Computed values

Crystal  Space group  Theory  Result
TaW  Fd-3m  r²SCAN  volume of the unit cell (16 atoms) 268.2 Å³
NaPb5  P-421m  r²SCAN  volume of the unit cell 401.8 Å³; number of formula units Z 2
MoTaSe4  P-6m2  rVV10  volume of the unit cell (6 atoms) 132.9 Å³
Ta3Nb3C2P4  P-3m1  PBEsol  volume of the unit cell 170.4 Å³; number of formula units Z 1; volume per atom 14.20 Å³